{"compound": "Nb2RuAl3", "space_group": "R-3m", "method": "DFT (LDA)", "cell volume V (hexagonal axes) [Å³]": 269.5, "number of formula units Z": 3}
{"compound": "hexagonal Cd3SbSe4I", "space_group": "P63mc", "method": "r²SCAN+D4", "cell volume V (Z = 2) [Å³]": 541.4, "volume per atom [Å³]": 30.08}
{"compound": "ZrTi2HfN4", "space_group": "P4mm", "method": "DFT-PBEsol", "cell volume V [Å³]": 84.70, "number of atoms in the cell": 8}
{"compound": "cubic NaIn5Se4S4", "space_group": "F-43m", "method": "r²SCAN+rVV10", "cell volume V [Å³]": 1411, "number of atoms in the cell": 56}